NaCs2SbSe4 (I-42m, #121) / DFT (PBEsol) / volume of the unit cell (Z = 2): 546.4 Å³
Sc2SbAs (R-3m, #166) / r²SCAN+rVV10 / unit cell volume (hexagonal axes): 271.4 Å³ / number of formula units Z: 3 / volume per atom: 22.62 Å³
Cd2Zr (I4/mmm, #139) / DFT (PBE) / unit cell volume: 129.9 Å³ / number of atoms in the cell: 6
Pd8Fe2Sb (C2/m, #12) / r2SCAN meta-GGA / conventional cell volume (22 atoms): 331.7 Å³
Ta2B (Cmcm, #63) / DFT (PBE) / unit-cell volume (Z = 4): 164.6 Å³ / volume per atom: 13.72 Å³
CsNO2 (Imm2, #44) / revPBE0 / unit cell volume (8 atoms): 219.9 Å³
SnHf3H (Pm-3m, #221) / r2SCAN meta-GGA / unit cell volume: 86.66 Å³ / number of atoms in the cell: 5
Al3Hf3C5 (P63/mmc, #194) / SevenNet-l3i5 (machine-learned potential) / unit cell volume: 264.0 Å³ / number of atoms in the cell: 22
Y4AsP2 (C2/c, #15) / r2SCAN meta-GGA / conventional cell volume (Z = 4): 725.5 Å³
GaZr2C (R3m, #160) / r2SCAN meta-GGA / conventional cell volume (hexagonal axes, Z = 3): 204.5 Å³
NiUBa2O6 (Fm-3m, #225) / DFT (PBEsol) / unit cell volume (Z = 4): 561.7 Å³
Sc3BiTe2 (R-3m, #166) / r2SCAN meta-GGA / unit cell volume (hexagonal axes): 472.5 Å³ / number of atoms in the cell: 18 / volume per atom: 26.25 Å³
Nb7Ge (Pm-3, #200) / r2SCAN meta-GGA / volume of the unit cell (8 atoms): 141.8 Å³
GeS2 (Fd-3m, #227) / MS-PBEl / cell volume V (48 atoms): 963.5 Å³
TlLiCl3 (Fm-3m, #225) / DFT-LDA / unit-cell volume: 1245 Å³ / number of formula units Z: 8
V2O3F3 (P1) / r²SCAN+U / volume of the unit cell (Z = 2): 198.4 Å³
Ca2SnSe3 (C2/c) / r2SCAN meta-GGA / volume of the conventional unit cell: 643.0 Å³ / number of formula units Z: 4 / volume per atom: 26.79 Å³
Zn3Mg2O5 (Cm, #8) / r2SCAN meta-GGA / conventional cell volume: 236.6 Å³ / number of formula units Z: 2
AlLaSb2S6 (R3m, #160) / DFT-LDA / unit-cell volume (hexagonal axes): 681.4 Å³ / number of atoms in the cell: 30
SbCl5 (P63/mmc, #194) / r²SCAN+D4 / unit cell volume (Z = 2): 373.2 Å³
GaSb / PBEsol+D3(BJ) / cell volume: 225.0 Å³ / number of formula units Z: 4
GaAuI2Br2 (P1, #1) / r²SCAN+rVV10 / volume of the unit cell: 211.9 Å³ / number of formula units Z: 1
Sn4AuNi2 (R-3m, #166) / DFT (PBEsol) / conventional cell volume (hexagonal axes, 21 atoms): 407.7 Å³ / volume per atom: 19.41 Å³
Ta2Nb2GeSi (P4mm, #99) / HSE06 hybrid DFT / unit cell volume (6 atoms): 100.9 Å³
NbZrHf2S8 (P-4m2, #115) / MACE-MPA-0 (machine-learned potential) / conventional cell volume: 242.3 Å³ / number of formula units Z: 1
SnCdCuAgSe4 (I-4, #82) / r²SCAN+rVV10 / cell volume V (16 atoms): 412.5 Å³ / volume per atom: 25.78 Å³
Ag2CuAsS4 (Aem2) / r2SCAN meta-GGA / unit cell volume: 673.5 Å³ / number of atoms in the cell: 32 / volume per atom: 21.05 Å³
CuCdBa2 (R3m, #160) / DFT (PBEsol) / unit cell volume (hexagonal axes, 12 atoms): 462.7 Å³
NaVSO4F2 (Pccn, #56) / r²SCAN+U / volume of the unit cell: 481.7 Å³ / number of atoms in the cell: 36
VCaO2 (R-3m, #166) / r2SCAN meta-GGA (remark: not the ground state) / volume of the conventional unit cell (hexagonal axes): 139.7 Å³ / number of formula units Z: 3
SmBaAgSe3 (Cmcm, #63) / DFT (PBE) / unit cell volume: 676.6 Å³ / number of atoms in the cell: 24
TeAsCl (P63mc) / PET-MAD-S 1.6+D3(BJ) (machine-learned potential) / volume of the conventional unit cell (6 atoms): 160.5 Å³